Within r²SCAN, HfRh₂P₂ [No. 164] is found to have a principal component of the electric field gradient at the phosphorus site of 0.04 ×10²¹ V/m².

Within r2SCAN+rVV10, La₄ScS₇ [No. 8] is found to have a principal component of the electric field gradient at the scandium site of -0.81 ×10²¹ V/m², a quadrupole asymmetry parameter for scandium of 0.58, a magnitude of the Sc quadrupole coupling constant of 4.32 MHz and a highest nuclear quadrupole resonance frequency of scandium of 0.892 MHz.

Mg₃PtGa [No. 14] was studied in r²SCAN, where its principal component of the electric field gradient at the gallium site equals -9.74 ×10²¹ V/m², its quadrupole asymmetry parameter for gallium equals 0.16, its magnitude of the Ga quadrupole coupling constant equals 40.3 MHz and its highest nuclear quadrupole resonance frequency of gallium equals 20.2 MHz.

Within r2SCAN+rVV10, Tl₄AtBr₃ [No. 65] is found to have a principal component of the electric field gradient at the astatine site of 3.38 ×10²¹ V/m² and a quadrupole asymmetry parameter for astatine of 0.92.

Within r2SCAN+U, Cs₄PbNp₃O₁₂ [No. 229] is found to have a principal component of the electric field gradient at the cesium site of 8.76 ×10²¹ V/m², a quadrupole asymmetry parameter for cesium of 0.00, a magnitude of the Cs quadrupole coupling constant of 0.726 MHz, a highest nuclear quadrupole resonance frequency of cesium of 0.156 MHz and a principal component of the electric field gradient at the lead site of 0.00 ×10²¹ V/m².

WCrCoIr [No. 47] was studied in r²SCAN, where its principal component of the electric field gradient at the chromium site equals -1.64 ×10²¹ V/m², its magnitude of the Cr quadrupole coupling constant equals 5.97 MHz and its highest nuclear quadrupole resonance frequency of chromium equals 3.03 MHz.

Within r2SCAN+rVV10, La₄InSbN [No. 63] is found to have a principal component of the electric field gradient at the antimony site of -7.31 ×10²¹ V/m², a quadrupole asymmetry parameter for antimony of 0.46, a magnitude of the Sb quadrupole coupling constant of 96.0 MHz, a highest nuclear quadrupole resonance frequency of antimony of 27.8 MHz, a principal component of the electric field gradient at the nitrogen site of 3.78 ×10²¹ V/m² and a quadrupole asymmetry parameter for nitrogen of 0.03.

CuGe2As3 [Imm2] was studied in r²SCAN, where its principal component of the electric field gradient at the copper site equals 2.55 ×10²¹ V/m², its quadrupole asymmetry parameter for copper equals 0.49, its magnitude of the Cu quadrupole coupling constant equals 13.6 MHz, its highest nuclear quadrupole resonance frequency of copper equals 7.05 MHz, its principal component of the electric field gradient at the germanium site equals -4.32 ×10²¹ V/m² and its quadrupole asymmetry parameter for germanium equals 0.27.

CsTlVCl₆ [No. 5] was studied in r2SCAN+U+rVV10, where its principal component of the electric field gradient at the vanadium site equals 8.67 ×10²¹ V/m², its quadrupole asymmetry parameter for vanadium equals 0.06, its magnitude of the V quadrupole coupling constant equals 10.9 MHz and its highest nuclear quadrupole resonance frequency of vanadium equals 2.34 MHz.

Within r2SCAN+rVV10, Tl3La3NpS8 [R-3m] is found to have a principal component of the electric field gradient at the thallium site of -6.15 ×10²¹ V/m², a quadrupole asymmetry parameter for thallium of 0.05, a principal component of the electric field gradient at the lanthanum site of 7.95 ×10²¹ V/m², a quadrupole asymmetry parameter for lanthanum of 0.27, a magnitude of the La quadrupole coupling constant of 39.6 MHz and a highest nuclear quadrupole resonance frequency of lanthanum of 8.43 MHz.

Cu2HgSnTe2S2 [C2] was studied in r2SCAN+rVV10, where its principal component of the electric field gradient at the copper site equals -2.77 ×10²¹ V/m², its quadrupole asymmetry parameter for copper equals 0.57, its magnitude of the Cu quadrupole coupling constant equals 14.7 MHz, its highest nuclear quadrupole resonance frequency of copper equals 7.76 MHz, its principal component of the electric field gradient at the tin site equals -4.04 ×10²¹ V/m² and its quadrupole asymmetry parameter for tin equals 0.16.

Nb₄SnSiC₂ [No. 187] was studied in r²SCAN, where its principal component of the electric field gradient at the tin site equals -25.2 ×10²¹ V/m², its quadrupole asymmetry parameter for tin equals 0.00, its principal component of the electric field gradient at the silicon site equals -4.96 ×10²¹ V/m², its quadrupole asymmetry parameter for silicon equals 0.00 and its principal component of the electric field gradient at the carbon site equals 0.02 ×10²¹ V/m².

Within r²SCAN, PuIn₃ [No. 221] is found to have a principal component of the electric field gradient at the indium site of 12.8 ×10²¹ V/m², a quadrupole asymmetry parameter for indium of 0.16, a magnitude of the In quadrupole coupling constant of 238 MHz and a highest nuclear quadrupole resonance frequency of indium of 39.6 MHz.

Within r²SCAN, Ag₃AuSeS [No. 199] is found to have a principal component of the electric field gradient at the selenium site of 5.46 ×10²¹ V/m², a quadrupole asymmetry parameter for selenium of 0.00, a principal component of the electric field gradient at the sulfur site of 2.77 ×10²¹ V/m², a quadrupole asymmetry parameter for sulfur of 0.00, a magnitude of the S quadrupole coupling constant of 4.65 MHz and a highest nuclear quadrupole resonance frequency of sulfur of 2.33 MHz.

Within r2SCAN+rVV10, C₂₆H₂₀N₂S₆ [No. 2] is found to have a principal component of the electric field gradient at the nitrogen site of -5.58 ×10²¹ V/m², a quadrupole asymmetry parameter for nitrogen of 0.17, a magnitude of the N quadrupole coupling constant of 2.76 MHz and a highest nuclear quadrupole resonance frequency of nitrogen of 2.19 MHz.

Within r²SCAN, BaAlH₄I [No. 12] is found to have a principal component of the electric field gradient at the barium site of -1.55 ×10²¹ V/m², a quadrupole asymmetry parameter for barium of 0.12, a magnitude of the Ba quadrupole coupling constant of 8.83 MHz, a highest nuclear quadrupole resonance frequency of barium of 4.42 MHz, a principal component of the electric field gradient at the aluminum site of 1.68 ×10²¹ V/m² and a quadrupole asymmetry parameter for aluminum of 0.26.